Simulation summary

| Formula | Symmetry | Theory | Result |
|---|---|---|---|
| HfNb2O7 | Pnma | r2SCAN+rVV10 | conventional cell volume (40 atoms) 490.0 Å³ |
| monoclinic Cu4NaK3S4 | C2/m | DFT-PBEsol | conventional cell volume (24 atoms) 486.7 Å³ |
| tetragonal Ga4Au4PdNi3Pt4 | I4mm | DFT-r2SCAN | cell volume 464.3 Å³; number of formula units Z 2 |
| monoclinic SnCoY | C2/m | DFT-r2SCAN | conventional cell volume 249.6 Å³; number of formula units Z 4 |
| cubic RhRuY2 | Fm-3m | DFT-r2SCAN | unit cell volume (Z = 4) 314.9 Å³ |
| tetragonal NbLuSi | P4/nmm | DFT-PBEsol | volume of the conventional unit cell 115.0 Å³; number of atoms in the cell 6; volume per atom 19.16 Å³ |
| orthorhombic AlNaS2 | Pna2_1 | DFT-HSE06 | conventional cell volume (Z = 4) 370.4 Å³ |
| rhombohedral MgSb2B2F14 | R3 | r2SCAN+rVV10 | conventional cell volume (hexagonal axes, 57 atoms) 742.7 Å³ |
| Cu2InGaTe4 | Pmm2 | PET-OMat-S (machine-learned potential) | unit-cell volume 237.2 Å³; number of formula units Z 1 |
| Au4Ag3CdIn | Cm | OFR2 | cell volume V (18 atoms) 317.7 Å³ |
| B8 AlP | - | DFT-PBEsol | cell volume (Z = 2) 63.58 Å³; volume per atom 15.90 Å³ |
| monoclinic SnI3Cl | P2_1 | r2SCAN+rVV10 | volume of the unit cell (10 atoms) 435.2 Å³ |
| triclinic GaCuI3Br | P1 | r2SCAN+rVV10 | conventional cell volume 201.9 Å³; number of formula units Z 1 |
| PdSe2 | Pa-3 | DFT-r2SCAN | volume of the conventional unit cell (12 atoms) 242.7 Å³ |
| tetragonal BiBaS2F | P4/nmm | PBEsol+D3(BJ) | unit-cell volume (10 atoms) 236.1 Å³ |
| monoclinic Ti12Zr4PtPb15O48 | Cm | r2SCANh | unit-cell volume (Z = 2) 2142 Å³ |